* Sr₄AuZn₃ (Pmm2), -3% biaxial strain in the (001) plane: r²SCAN longest center-to-vertex distance in the Au coordination polyhedron 2.676 Å, ε⊥ (normal to the (001) plane) 4.392 %
* Rb₂AuCl (Cmcm), +1.2% uniaxial strain along [010]: HSE06 longest center-to-vertex distance in the Au coordination polyhedron 3.003 Å, average lateral strain -0.259 %